DFT results

With PBEsol+U, we obtain for TiZr2HfSe8 in I-42m, No. 121 a unit cell volume of 561.1 Å³ and a number of atoms in the cell of 24.
Calculations on TiNi austenite with DFT (PBEsol) yield a unit-cell volume (2 atoms) of 26.17 Å³.
With AM05, we obtain for Zr2TiHfS8 in C222, No. 21 a cell volume V of 526.1 Å³ and a number of formula units Z of 2.
With revPBE+D3, we obtain for alpha-MoMnO4 (remark: D3 may have made this false) a conventional cell volume (48 atoms) of 675.4 Å³.
Calculations on Bi2RhY in C2/m, No. 12 with PET-OMat-S (machine-learned potential) yield a volume of the unit cell of 405.4 Å³ and a number of formula units Z of 4.
Calculations on Bi2Pt2Sr in P4/nmm, No. 129 with r2SCAN+rVV10 yield a unit cell volume of 253.0 Å³ and a number of atoms in the cell of 10.
Calculations on PtAs2 in Pnnm, No. 58 with DFT (r2SCAN) yield a cell volume of 112.2 Å³ and a number of formula units Z of 2.
Calculations on Ni9Hf2Mg in P4/mmm, No. 123 with DFT (r2SCAN) yield a conventional cell volume of 147.0 Å³ and a number of formula units Z of 1.
With r2SCAN+rVV10, we obtain for mitrofanovite Pt3Te4 a volume of the conventional unit cell (hexagonal axes, Z = 3) of 499.7 Å³.
With rigid-ion Morse (force field), we obtain for Ge2SnSiO8 in Pm, No. 6 a conventional cell volume of 116.7 Å³ and a number of formula units Z of 1.
With r2SCAN+rVV10, we obtain for Ba2LiO2Br in P3m1, No. 156 a conventional cell volume (6 atoms) of 146.0 Å³ and a volume per atom of 24.34 Å³.
Calculations on Ag2AsOF5 in Imm2, No. 44 with SOGGA yield a unit-cell volume (18 atoms) of 306.4 Å³.
With DFT (r2SCAN), we obtain for γ''-Ni3Nb a volume of the unit cell of 96.40 Å³ and a number of atoms in the cell of 8.
Calculations on AlInSr2O5 in P2_1/c, No. 14 with DFT (r2SCAN) yield a conventional cell volume (Z = 8) of 1020 Å³.
With r2SCAN+rVV10, we obtain for Cu3KSe2 in C2/m, No. 12 a volume of the conventional unit cell (Z = 4) of 472.6 Å³.
With DFT (r2SCAN), we obtain for Cu4CsSe3 in P4/mmm, No. 123 a unit cell volume of 168.9 Å³ and a number of atoms in the cell of 8.